First-principles data

Q: What does MS0 give for HfLa2 (No. 71)?
A: The volume of the conventional unit cell is 175.8 Å³ and the number of atoms in the cell is 6.

Task: estimate the r2SCAN result for Ta3SiC (No. 63).
Answer: volume of the conventional unit cell 283.2 Å³ and number of atoms in the cell 20

Q: What does PBE give for GeSi3 (No. 160)?
A: The volume of the conventional unit cell (hexagonal axes) is 255.4 Å³, the number of formula units Z is 3 and the volume per atom is 21.28 Å³.

Q: What does r2SCAN give for GaInSrF6 (No. 149)?
A: The volume of the conventional unit cell (9 atoms) is 164.0 Å³ and the volume per atom is 18.22 Å³.

Task: estimate the PBE result for Sn2Fe5HfGe2 (No. 8).
Answer: volume of the conventional unit cell 325.6 Å³, number of atoms in the cell 20 and volume per atom 16.28 Å³

Task: estimate the PET-OMat-S (machine-learned potential) result for ZnPb2S2Se (No. 8) (remark: doubtful: the cell's symmetry or starting geometry may have kept it from a lower structure).
Answer: volume of the conventional unit cell 300.5 Å³ and number of formula units Z 2

Q: What does PET-OMAD-S (machine-learned potential) give for AlTaO4 (C2/m)?
A: The volume of the conventional unit cell (Z = 4) is 283.0 Å³.

Task: estimate the r2SCAN+rVV10 result for Cu3LaCa3O6Cl2 (No. 107).
Answer: volume of the conventional unit cell 419.1 Å³ and number of atoms in the cell 30

Q: What does r2SCAN+SOC give for Zr2Pb2P3Cl3 (No. 187)?
A: The volume of the conventional unit cell (10 atoms) is 229.8 Å³.

Task: estimate the r2SCAN result for Al2Fe3Si4 (No. 63).
Answer: volume of the conventional unit cell 437.8 Å³, number of formula units Z 4 and volume per atom 12.16 Å³

Q: What does PBEsol give for Ca4Sr (No. 87)?
A: The volume of the conventional unit cell is 426.8 Å³ and the number of formula units Z is 2.

Q: What does r2SCAN give for Pd3Ge (I4/mcm)?
A: The volume of the conventional unit cell (Z = 4) is 238.2 Å³.

Q: What does MACE-MPA-0 (machine-learned potential) give for GeBiSbS4 (I-4m2)?
A: The volume of the conventional unit cell is 337.3 Å³ and the number of formula units Z is 2.

Task: estimate the MACE-MPA-0 (machine-learned potential) result for HfAl2SnO6 (No. 146).
Answer: volume of the conventional unit cell (hexagonal axes, 30 atoms) 333.1 Å³

Q: What does revTPSS give for Pt3Ti (No. 139)?
A: The volume of the conventional unit cell (Z = 2) is 119.1 Å³ and the volume per atom is 14.88 Å³.

Q: What does MACE-MPA-0 (machine-learned potential) give for Cu2Ca (No. 74)?
A: The volume of the conventional unit cell (12 atoms) is 227.1 Å³.